Simulation summary

With r²SCAN, we obtain for Zr3Co2Zn3 [P-62m] an absolute value of the nuclear quadrupole coupling constant of cobalt of 74.4 MHz, a highest-frequency Co NQR line of 15.9 MHz, a zinc electric field gradient (Vzz) of -4.32 ×10²¹ V/m², a Zn-site field-gradient asymmetry parameter of 0.81, an absolute value of the nuclear quadrupole coupling constant of zinc of 12.7 MHz and a highest-frequency Zn NQR line of 3.47 MHz.
With r²SCAN, we obtain for Ta₂TiP [Cmcm] an absolute value of the nuclear quadrupole coupling constant of tantalum of 1042 MHz, a highest-frequency Ta NQR line of 209 MHz, a phosphorus electric field gradient (Vzz) of 2.04 ×10²¹ V/m² and a P-site field-gradient asymmetry parameter of 0.47.
Calculations on C₃₂H₂₈Cl₄CuN₆O₂ [P1̄] with r²SCAN+rVV10 yield an absolute value of the nuclear quadrupole coupling constant of oxygen of 10.7 MHz and a highest-frequency O NQR line of 2.94 MHz.
With r²SCAN, we obtain for NbTa₂P [Cmcm] an absolute value of the nuclear quadrupole coupling constant of niobium of 38.4 MHz, a highest-frequency Nb NQR line of 6.18 MHz, a phosphorus electric field gradient (Vzz) of 2.18 ×10²¹ V/m² and a P-site field-gradient asymmetry parameter of 0.53.